| Crystal | Symmetry | Method | Result |
|---|---|---|---|
| orthorhombic indium vanadate | Cmcm | r2SCAN | unit cell volume (Z = 4) 325.4 Å³ |
| monoclinic iron(II) ultraphosphate | P21/c | r2SCAN+U | unit cell volume (64 atoms) 862.1 Å³ |
| orthorhombic intermetallic CoPdPt2Ni4 | Pmmm | LDA | unit cell volume 95.09 Å³; number of formula units Z 1 |
| tetragonal hafnium zirconium oxide (HfZr3O8) | P-4m2 | MACE-MPA-0 (machine-learned potential) | unit cell volume 139.8 Å³; number of atoms in the cell 12 |
| monoclinic mercury zinc selenide (HgZn5Se6) | Pm | r2SCAN | unit cell volume (Z = 1) 285.3 Å³ |
| orthorhombic cesium barium gallium telluride (CsBaGaTe3) | Cmcm | r2SCAN+rVV10 | unit cell volume 1014 Å³; number of formula units Z 4; volume per atom 42.26 Å³ |
| monoclinic rubidium lithium molybdate | Cc | r2SCAN | unit cell volume 515.8 Å³; number of atoms in the cell 28 |
| trigonal GeBi2Sb2Te7 | P3m1 | rVV10 | unit cell volume 407.2 Å³; number of formula units Z 1 |
| BaLi4Sb2 | R-3m | r2SCAN+rVV10 | unit cell volume (hexagonal axes) 518.0 Å³; number of atoms in the cell 21 |
| calcium carbide-II | - | RPBE | unit cell volume (Z = 4) 205.2 Å³ |
| monoclinic tin selenide (SnSe3) | P21/m | PET-MAD-S 1.6 (machine-learned potential) | unit cell volume 225.7 Å³; number of formula units Z 2; volume per atom 28.22 Å³ |
| AlSe2 | P-1 | rev-vdW-DF2 | unit cell volume (Z = 2) 154.6 Å³; volume per atom 25.77 Å³ |
| monoclinic hafnium tin oxide (Hf2SnO5) | P21/c | r2SCAN+rVV10 | unit cell volume 412.2 Å³; number of formula units Z 4; volume per atom 12.88 Å³ |
| orthorhombic nickel zinc tin germanide (Ni12Zn9Sn2Ge) | Pmm2 | r2SCAN | unit cell volume 294.2 Å³; number of atoms in the cell 24 |
| orthorhombic hafnium molybdenum silicide (HfMoSi) | Pnma | PET-OMAD-S (machine-learned potential) | unit cell volume (Z = 4) 194.3 Å³ |
| tetragonal intermetallic TiTaCo6 | P4/mmm | PBE | unit cell volume 93.92 Å³; number of formula units Z 1 |